Calculations on the (112) surface of PtRuP8F24 (C2) with r2SCAN+rVV10 (remark: perhaps lowered by a distortion) yield a γ_surf of 0.09 J/m2.

Calculations on Ta3AuN (Cmcm) with r2SCAN meta-GGA yield an Im ε_inter at ħω = 3 eV of 19 and an Im ε_inter at ħω = 5 eV of 8.4.

With r2SCAN+DMFT at 600 K with a fixed double counting, we obtain for TiW4Mn5 (#65) (double counting: fixed, bands: r2scan, kelvin: 600) a minimum of the magnetic-ion character at the VBM and at the CBM (DMFT, 0 if gapless or if the gap is set by a wide band) of 0.00 %.

Calculations on CuNiF5 (#2) with r2SCAN+U yield a calculated bandgap energy of 0.11 eV.

Calculations on Sc6AlGaO2 (Fmmm) with r2SCAN-L yield an electronic DOS in a window of about ±0.2 eV centered on the Fermi energy of 0.557 states/eV per atom.

With r2SCAN+rVV10, we obtain for melt-quenched amorphous Ga27Ge5Se21Te47 (remark: a learned potential made the glass; this method failed its lab check; its conductivities tend to be low) an AF thermal conductivity at 300 K of 0.140 W m⁻¹ K⁻¹ and a thermal diffusivity coefficient at 300 K of 0.112 mm²/s.

With r2SCAN meta-GGA, we obtain for LaCoRu (#74) an interband ε2 averaged over 800–2500 nm of 37.

Calculations on Cr3Co (#223) with r2SCAN meta-GGA yield a bulk elastic modulus of 131 GPa.

Calculations on cubic Laves phase cerium dialuminide with optB88-vdW yield a lattice parameter along the a axis of 7.972 angstrom. Experimentally, it has a = 8.06 Å (C15 (Cu2Mg type), diffraction).

With r2SCAN + spin-orbit coupling, we obtain for Cd2GeSiAs4 (#82) (remark: The undoped crystal's own electrons and holes change the coefficient by 10 μV/K or more up to 10¹⁸ per cm³ at 900 K, and the second set's often at heavier doping and lower temperature too. Those values hang on the gap, and on giving electrons and holes the same relaxation time. r2SCAN usually makes a gap too narrow. HSE06 gives these bands a gap of 1.01 eV) a 600 K thermoelectric power (TEP) without doping of -364 μV/K and a 900 K thermoelectric power (TEP) without doping of -250 μV/K.

With r2SCAN+U, we obtain for Mn3O4F2 (#8) a mean net atomic charge of Mn from Bader analysis of 1.96 e, a mean net atomic charge of O from Bader analysis of -1.10 e and a mean net atomic charge of F from Bader analysis of -0.75 e.

With r2SCAN meta-GGA, we obtain for VAu8Al2 (#8) a n(V 3d) per atom summed over filled states of 3.8, a normalized first moment of the occupied V 3d projected density of states about EF of -1.43 eV, a n(Au 5d) per atom summed over filled states of 9.7, a normalized first moment of the occupied Au 5d projected density of states about EF of -4.94 eV, a n(Al 3p) per atom summed over filled states of 2.5 and a normalized first moment of the occupied Al 3p projected density of states about EF of -4.44 eV.

With PBEsol+DMFT at 600 K with a fixed double counting, paramagnetic, we obtain for Fe4Al4Ge (P4/m) (double counting: fixed, bands: pbesol, kelvin: 600) a calculated paramagnetic-phase band gap from dynamical mean-field theory of 0.0 eV, a m*/m_DFT from DMFT of 1.91, a Sommerfeld coefficient γ per formula unit from DMFT of 51.6 mJ/(mol K²), a largest persistent on-site moment along one axis in the paramagnetic DMFT solution of 0.69 μB and a largest equal-time local moment along one axis in DMFT of 1.81 μB.

Calculations on chalcopyrite copper aluminium diselenide with rVV10 yield a minimum optical phonon frequency ω_min at the Γ point (imaginary modes negative) of 58.25 cm^-1, an orientation-averaged phonon thermal conductivity at 300 K of 4.447 W m⁻¹ K⁻¹, an in-plane (⊥ c) lattice thermal conductivity at 300 K of 4.307 W m⁻¹ K⁻¹, a c-axis phonon thermal conductivity κph at T = 300 K of 4.728 W m⁻¹ K⁻¹ and a mean phonon thermal conductivity κph at 300 K, excluding phonon-isotope scattering of 4.481 W m⁻¹ K⁻¹.

Calculations on strontium metaphosphate (#4) with r2SCAN meta-GGA yield a mean net atomic charge of Sr from Bader analysis of 1.73 e, a mean net atomic charge of P from Bader analysis of 3.88 e and a mean net atomic charge of O from Bader analysis of -1.58 e.

Calculations on Sn2MnSe3S3 (#8) ((001) in-plane biaxial strain of +1.5%, no out-of-plane cell relaxation) with DFT-LDA yield a net magnetic moment μ of 0.33 μB/atom.

Calculations on manganese on the magnesium site (MnMg) in periclase (magnesia) with HSE06 hybrid DFT yield a zero-phonon line energy E_ZPL for capture of an electron by the defect with charge +1 of 3.97 eV, a Franck–Condon relaxation energy on electron trapping by the +1 charge state of 1.82 eV, a mean phonon energy ħω for electron capture at q = +1 of 76 meV, a Huang–Rhys factor (lower bound) for electron capture in the +1 charge state of 24.1, a classical electron capture barrier for charge state +1 of 0.64 eV and a peak emission energy Eem for electron capture at charge +1 (if radiative) of 2.15 eV.

Calculations on PtAu3 (#12) with r2SCAN meta-GGA yield an electronic DOS in a window of about ±0.4 eV centered on the Fermi energy of 0.273 states/eV per atom.

With r2SCAN meta-GGA, we obtain for Ba3SrSb2O9(1-10) (#2) a γ_surf of 0.99 J/m2.

With r2SCAN meta-GGA, we obtain for GaAlSb2 (#115) a volumetric mass density of 4.84 g cm⁻³, a formation energy with respect to competing phases of 3 meV per atom and a cohesion energy of 3.13 eV atom⁻¹.

Calculations on Rh2AuGa2 (P4/mbm) with r2SCAN meta-GGA yield a shear modulus G of 47.1 GPa, a Young's modulus of elasticity of 130 GPa, a Poisson's ratio σ of 0.38, a volumetric mass density of 12.2 g cm⁻³, a bulk modulus (K) of 182 GPa and an A^U of 0.84.

Calculations on Ta6NbPd (Cmmm) with r2SCAN meta-GGA yield a density of states at the Fermi energy of 0.82 per eV per atom.

Calculations on IrAgCu3 (#8) (+3.6% (001) biaxial strain) with HSE06 hybrid DFT yield an electronic DOS in a window of about ±0.2 eV centered on the Fermi energy of 0.424 states/eV per atom, a strain energy of 31.49 meV per atom and a mean in-plane stress (negative in compression) of 9.427 GPa.

With r2SCAN meta-GGA, we obtain for olivine-type Mg2SnS4 a vibrational free energy at 50 K of 40 meV per atom, a vibrational free energy at 100 K of 38 meV per atom, a vibrational free energy at 200 K of 23 meV per atom, a vibrational free energy at 298 K of -1 meV per atom, a vibrational free energy at 600 K of -118 meV per atom and a vibrational free energy at 1000 K of -331 meV per atom.

Calculations on BeCd3S4(100) (#121) (11.2 Å slab) with HSEsol (remark: doubtful: it includes the strain energy of another functional's geometry) yield a γ_surf of 1.16 J/m2.

With r2SCAN+rVV10, we obtain for the BiGaO3(001) [Pcca]/Si3Ge(112) [P-4m2] [diamond structure (110)] interface a separation work of 1.62 J/m2, a minimum atom–atom distance between film and substrate of 1.69 angstrom and an interface dipole potential of -0.360 eV.

With r2SCAN+U, we obtain for Sr2HoCu2GaO7 (Ima2) a mean atoms-in-molecules (AIM) basin volume for Sr of 16.3 Å3, a mean atoms-in-molecules (AIM) basin volume for Ho of 12.4 Å3, a mean atoms-in-molecules (AIM) basin volume for Cu of 9.6 Å3, a mean atoms-in-molecules (AIM) basin volume for Ga of 9.6 Å3 and a mean atoms-in-molecules (AIM) basin volume for O of 13.4 Å3.

Calculations on Ca2Ga3Al (#8) with r2SCAN meta-GGA yield an Im ε_inter at ħω = 3 eV of 19 and an Im ε_inter at ħω = 5 eV of 4.5.

Calculations on BaRuRhP2 (I-4m2) with r2SCAN meta-GGA yield an absolute value of the nuclear quadrupole coupling constant of ruthenium of 15.7 MHz, a highest Ru NQR frequency of 4.70 MHz, an EFG Vzz (Rh) of 3.14 ×10²¹ V/m², a (Vxx − Vyy)/Vzz at the Rh site of 0.00, an EFG Vzz (P) of -2.42 ×10²¹ V/m² and a (Vxx − Vyy)/Vzz at the P site of 0.78.

With r2SCAN meta-GGA, we obtain for Ti3CuRh2 (#123) an electronic DOS in a window of about ±0.2 eV centered on the Fermi energy of 1.044 states/eV per atom.

Calculations on UCu2P2O10 (#12) with HSE03 yield a calculated bandgap energy of 3.55 eV.

Calculations on Al2PAsO8 (#65) (+1.2% [001]/[100] shear strain) with HSE06 hybrid DFT (remark: without LO-TO splitting) yield a highest Γ-point phonon frequency of 912 cm^-1.